Computed values

compound; space group; functional; wavelength of the reflectance dip [nm]; reflectance at the dip minimum [%]
hexagonal ScNi2Sn; No. 194; DFT (r2SCAN); 440; 42